Calculated properties

Compound & Symmetry & Case & Theory & Remark & Result \\
\hline
C12H14O16Zn3 (zinc citrate dihydrate) & P-1, #2 & holes in the valence band & r²SCAN with spin–orbit coupling & The holes are so heavy that they may hop rather than move in bands, which the calculation assumes & Seebeck coefficient at 300 K (doping 1e+18 per cm³) 728 μV/K; Seebeck coefficient at 300 K (doping 1e+19 per cm³) 530 μV/K; Seebeck coefficient at 300 K (doping 1e+20 per cm³) 330 μV/K; Seebeck coefficient at 300 K (doping 1e+21 per cm³) 116 μV/K \\
Ti3Mo & Pm-3n, #223 & double counting: fixed, bands: r2scan, kelvin: 600 & r²SCAN+DMFT at 600 K with a fixed double counting, paramagnetic & - & paramagnet's gap by DMFT 0.0 eV; mass enhancement by DMFT 1.18; paramagnet's largest lasting local moment along one axis by DMFT 0.23 μB; largest instantaneous local moment along one axis by DMFT 1.76 μB \\
C3F5AuClN & P2_1/m, #11 & - & DSH & - & calculated band gap 6.8 eV \\
La(CN2)Cl & P2_1/m, #11 & nitrogen self-interstitial (N_i) & r²SCAN with HSE06 band edges & further charges may be stable & zero phonon line (electron capture at charge 0) 2.70 eV \\